Computed values

CuAlN2 [No. 122] / r²SCAN+rVV10 / total spin moment per formula unit: 0.00 μB
FeTlAs [No. 67] / r²SCAN+rVV10 / magnetic moment per formula unit: 0.00 μB
Fe2PdPt [No. 65] / DFT-r2SCAN / total spin moment: 7.09 μB/formula unit
Sc2Mn2Zn15 [No. 166] / DFT-r2SCAN / total spin moment: 0.00 μB/formula unit